r2SCAN meta-GGA predicts that BaGe₂F₆ (C2/c, No. 15) has a b-axis electron effective mass of 1.6 m0, an effective mass m_n* for electrons 12° away from the c axis of 2.3 m0 and an effective mass of electrons at an angle of 12° to the normal of the (100) plane of 4.3 m0.
r2SCAN+U+rVV10 gives Ti₂InI₆ (C2, No. 5) a m_e* (⊥ ab) of 4.3 m0, an effective electron mass in the a direction of 6.8 m0 and a b-axis electron effective mass of 12 m0.
r2SCAN+U gives BaTiF5 (C2/c) an effective electron mass in the c direction of 20 m0.
r2SCAN meta-GGA predicts that W₂SmCsO₈ (P3̄m1, No. 164) has a m_n* parallel to the (001) plane of 0.98 m0 and an effective electron mass in the c direction of 5.3 m0.
r2SCAN+rVV10 predicts that KCl₅ (Cm, No. 8) has an electron effective mass along an axis tilted 2 degrees from [101] of 1.1 m0 and a b-axis electron effective mass of 8.0 m0.
r2SCAN meta-GGA gives NiSr₂H₅ (I4mm, No. 107) a m_n* parallel to the (001) plane of 1.2 m0 and an effective electron mass in the c direction of 0.66 m0.
r2SCAN+rVV10 gives CuK₂Br₃ (Pnma, No. 62) a b-axis electron effective mass of 0.29 m0, an effective electron mass in the c direction of 0.41 m0 and an effective electron mass in the a direction of 0.41 m0.
r2SCAN+rVV10 gives Pu₃CeTl₄S₈ (R3̄m, No. 166) a m_n* parallel to the (001) plane of 4.9 m0 and an effective electron mass in the c direction of 14 m0.